Crystal  Space group  Method  Result  measured
SbSe2  Cm  r²SCAN+rVV10 shifted to the HSE06 gap  long-wavelength refractive index 3.79; optical permittivity ε_opt 14.4; refractive index at 589 nm 4.65; long-wavelength refractive-index anisotropy 0.509; double refraction for 589 nm light 0.861; direct optical absorption onset E_onset at 1 μm⁻¹ 1.30 eV  -
MnHCO3  P21/c  r²SCAN+U+rVV10 shifted to the HSE06 gap  long-wavelength refractive index 1.71; optical permittivity ε_opt 2.92; refractive index at 589 nm 1.74; long-wavelength refractive-index anisotropy 0.172; double refraction for 589 nm light 0.183; Vd 35  -
ZnS  P3m1  r²SCAN shifted to the HSE06 gap  long-wavelength refractive index 2.28; optical permittivity ε_opt 5.21; refractive index at 589 nm 2.37; long-wavelength refractive-index anisotropy 0.003; double refraction for 589 nm light 0.003; Vd 20  ZnS (phase not stated): refractive index 2.37 (single value), electronic permittivity 5.07 (300 K); ZnS (wurtzite, P63mc): size of the birefringence 0.004 (single crystal, at 1400 nm)
La2NiRuO6  P21/c  r²SCAN+U shifted to the HSE06 gap  long-wavelength refractive index 2.40; optical permittivity ε_opt 5.78; refractive index at 589 nm 2.69; long-wavelength refractive-index anisotropy 0.082; double refraction for 589 nm light 0.990; direct optical absorption onset E_onset at 1 μm⁻¹ 1.87 eV  -
YScBr6  C2  r²SCAN+rVV10 shifted to the HSE06 gap  long-wavelength refractive index 1.91; optical permittivity ε_opt 3.66; refractive index at 589 nm 1.97; long-wavelength refractive-index anisotropy 0.034; double refraction for 589 nm light 0.040; Vd 23  -
Sr(AsF6)2  Pm-3m  r²SCAN shifted to the HSE06 gap  long-wavelength refractive index 1.38; optical permittivity ε_opt 1.89; refractive index at 589 nm 1.38; Vd 94; direct optical absorption onset E_onset at 1 μm⁻¹ 8.10 eV; calculated absorption onset relative to the band gap 0.84 eV  -
ZnSe3O9  Cc  r²SCAN shifted to the HSE06 gap  long-wavelength refractive index 1.80; optical permittivity ε_opt 3.23; refractive index at 589 nm 1.84; long-wavelength refractive-index anisotropy 0.108; double refraction for 589 nm light 0.119; Vd 30  -
Na2TlSbBr6  R3  r²SCAN shifted to the HSE06 gap + SOC  long-wavelength refractive index 2.10; optical permittivity ε_opt 4.40; refractive index at 589 nm 2.24; long-wavelength refractive-index anisotropy 0.003; double refraction for 589 nm light 0.006; Vd 8.6  -
Rb4HCl2F  P2/m  r²SCAN+rVV10 shifted to the HSE06 gap  long-wavelength refractive index 1.55; optical permittivity ε_opt 2.41; refractive index at 589 nm 1.57; long-wavelength refractive-index anisotropy 0.008; double refraction for 589 nm light 0.009; Vd 39  -
KPbIF2  Cmcm  r²SCAN shifted to the HSE06 gap + SOC  long-wavelength refractive index 1.95; optical permittivity ε_opt 3.79; refractive index at 589 nm 2.03; long-wavelength refractive-index anisotropy 0.070; double refraction for 589 nm light 0.094; Vd 16  -
Rb2SrNpO4  P2/m  r²SCAN shifted to the HSE06 gap  long-wavelength refractive index 1.84; optical permittivity ε_opt 3.39; refractive index at 589 nm 1.89; long-wavelength refractive-index anisotropy 0.106; double refraction for 589 nm light 0.139; Vd 22  -
C38H8F20Mo2N2O8  P-1  r²SCAN+rVV10 shifted to the HSE06 gap  long-wavelength refractive index 1.92; optical permittivity ε_opt 3.70; refractive index at 589 nm 2.32; long-wavelength refractive-index anisotropy 0.369; double refraction for 589 nm light 0.989; direct optical absorption onset E_onset at 1 μm⁻¹ 1.96 eV  -